DFT results

Y3Au2Ge4(110) surface [C2/m], 8.0 Å thin film by GGA-PBEsol -> surface energy γ 1.1 J/m2
Y8Ru2CoNi [P422] by MACE-MPA-0 (machine-learned potential) -> K0 59 GPa
Li3SbS4 (lithium thioantimonate) [I-42m] by HSE -> cell parameter a 5.648 angstrom, c-axis lattice parameter 10.93 angstrom, crystallographic density Dx 2.580 g/cm³, mean NN distance 2.381 angstrom, average nearest-neighbor distance around S (CN = 4) 2.421 angstrom
P63/mmc Ti2AlN(0001)/R-3c TeO3(01-12) interface by r²SCAN+rVV10 (remark: this method failed a lab check: work of separation) -> work of separation W_sep 10.18 J/m2
MgCdSn2O4 [Pmm2] by SevenNet-0+D3(BJ) (machine-learned potential) -> formation energy from the elements -1.5 eV/atom
Ru3Ge7 [Im-3m], neutral Vac(Ru) center, supercell size: 40 atoms by r²SCAN -> mean radial displacement of the defect's first coordination shell (positive outward) 0.049 angstrom, max. displacement of host atoms 0.246 angstrom
C6H8ClN3O5 [P-1] by r²SCAN+rVV10 -> energy separation between the two highest valence bands 0.08 eV
ordered VS0.5Se1.5 [Pmn21], biaxially strained by -1.5% in the (001) plane by rev-vdW-DF2 (remark: doubtful: the average over energy may be far from the value at the Fermi level itself, and can even change the other way) -> near-Fermi-level density of states (DOS, window half-width ≈ 0.4 eV) 0.654 states/eV per atom